{"formula": "K1 Pt2 Se3", "sg": "No. 166", "case": "valence-band holes", "xc": "r2SCAN with spin–orbit coupling", "remark": "The undoped crystal's own electrons and holes change the coefficient by 10 μV/K or more up to 10¹⁹ per cm³ at 900 K, and the second set's often at heavier doping and lower temperature too. Those values, of which some even have their sign reversed, hang on the gap, and on giving electrons and holes the same relaxation time. r2SCAN usually makes a gap too narrow. HSE06 gives these bands a gap of 1.44 eV", "S (900 K, doping 1e+18 cm⁻³) [uV/K]": -112, "S (900 K, doping 1e+19 cm⁻³) [uV/K]": 504, "S (900 K, doping 1e+20 cm⁻³) [uV/K]": 348, "S (900 K, doping 1e+21 cm⁻³) [uV/K]": 158}
{"formula": "Ti4NbFe", "sg": "C2/m", "xc": "r²SCAN", "volume per atom [Å³/atom]": 15.8}
{"formula": "F1 K3 Po1", "sg": "No. 221", "xc": "r2SCAN+rVV10", "mean K Bader volume [Å³]": 21.6, "mean Po Bader volume [Å³]": 65.2, "mean F Bader volume [Å³]": 17.2}
{"formula": "Ga4 Lu1 Ti2", "sg": "No. 139", "xc": "r²SCAN", "Lu 5d PDOS at E_F (states/eV/Lu atom)": 0.43, "Lu 4f PDOS at E_F (states/eV/Lu atom)": 0.003, "Ti 3d PDOS at E_F (states/eV/Ti atom)": 1.05, "Ga 4s PDOS at E_F (states/eV/Ga atom)": 0.016, "Ga 4p PDOS at E_F (states/eV/Ga atom)": 0.18}
{"formula": "Al1 Nb1 O6 Pb2", "sg": "No. 38", "xc": "HSE06@PBE", "calculated minimum direct band gap [eV]": 2.973}
{"formula": "LiTl3Zr2S6", "sg": "C2/m", "xc": "r²SCAN", "magnitude of the Zr quadrupole coupling constant [MHz]": 1.28, "highest ν_NQR(Zr) [MHz]": 0.362}
{"formula": "NiPt8Cu2", "sg": "C2/m", "xc": "r²SCAN", "N(E_F) including spin-orbit coupling [per eV per atom]": 0.96, "cohesion energy calculated with SO coupling [eV atom⁻¹]": 4.96}
{"formula": "Ba3 In1 Ir1 O9 Ru1", "sg": "No. 186", "xc": "r²SCAN", "volume per atom [Å³/atom]": 14.1}